Formula; Space group; Functional; Remark; Result
aluminium selenide; Imm2; r2SCAN meta-GGA; -; "volume of the conventional unit cell 253.6 Å³; number of formula units Z 2"
Al2CdP4Si; I-4; r2SCAN+rVV10; -; "unit cell volume 330.7 Å³; number of atoms in the cell 16; volume per atom 20.67 Å³"
Al2GaIn3N6; Cm; r2SCAN meta-GGA; -; "conventional cell volume 311.8 Å³; number of atoms in the cell 24"
C6H9BrN2Se2; C2/c; r2SCAN+D3(BJ); doubtful: the cell isn't fully relaxed; "unit cell volume 1911 Å³; number of atoms in the cell 160"